[LDA] L12 TiCo3 (space group Pm-3m): magnetic moment = 0.00 μB per formula unit
[r2SCAN+U] vanadium molybdenum oxide VMo2O5 (space group P-1, #2): magnetic moment = 0.00 μB per formula unit
[PBE] vanadium nickel silicide VNiSi (space group F-43m, #216) (remark: another spin order may be lower): magnetic moment = 0.89 μB per formula unit
[r2SCAN] strontium nickel phosphide SrNi4P2 (space group P42/mnm, #136): magnetic moment = 0.00 μB per formula unit
[PBE+U] nickel molybdenum oxide Ni6MoO12 (space group R-3, #148) (remark: another spin order may be lower): magnetic moment = 6.00 μB per formula unit
[PBE] LaMgAg (space group P-62m): magnetic moment = 0.00 μB per formula unit
[r2SCAN] cesium molybdenum bromide CsMoBr4 (space group P2/m, #10): magnetic moment = 0.00 μB per formula unit
[r2SCAN] tantalum niobium silicide TaNbSi (space group P-62m, #189): magnetic moment = 0.00 μB per formula unit
[r2SCAN] Sn4Si (space group P2/m): magnetic moment = 0.00 μB per formula unit
[PBEsol] Co2NiSiO4 (space group Fmm2, #42) (remark: doubtful: it relaxed to a cell whose proportions differ from the given one's by over 8%; another spin order may be lower): magnetic moment = 6.0 μB per formula unit
[r2SCAN+D4] GeSiH6Br2 (space group P-1): magnetic moment = 0.00 μB per formula unit
[r2SCAN] Ti16Ge7C6 (space group P3m1, #156) (remark: the magnetic order is undecided): magnetic moment = 0.08 μB per formula unit
[r2SCAN] yttrium gallium selenide Y3GaSe2 (space group Immm, #71): magnetic moment = 0.00 μB per formula unit
[RPBE] IrRh2Co9 intermetallic (space group P-62m, #189) (remark: another spin order may be lower): magnetic moment = 17.16 μB per formula unit
[r2SCAN] FeNb5O14 (space group P-1): magnetic moment = 0.00 μB per formula unit
[HSE06] lanthanum indium oxide LaInO3 (space group R-3, #148): magnetic moment = 0.00 μB per formula unit
[r2SCAN] FeCo2Be (space group Fm-3m): magnetic moment = 5.09 μB per formula unit
[r2SCAN] CaRuO4 (space group P-1): magnetic moment = 0.00 μB per formula unit
[PBEsol] barium iridium tantalum oxide Ba2IrTaO6 (space group Fm-3m, #225): magnetic moment = 0.00 μB per formula unit
[r2SCAN] Sr2NbO4 (space group I4/mmm): magnetic moment = 0.00 μB per formula unit
[r2SCAN+rVV10] CsCu7 intermetallic (space group C2/m, #12): magnetic moment = 0.00 μB per formula unit
[HSE03] CuSeO3 (space group P-1, #2) (remark: not the ground state): magnetic moment = 1.0 μB per formula unit
[PBE+U] GdIr2B2 (space group Fddd): magnetic moment = 7.29 μB per formula unit
[HSE06] inverse spinel NiFe2O4 (space group Imma, #74): magnetic moment = 2.00 μB per formula unit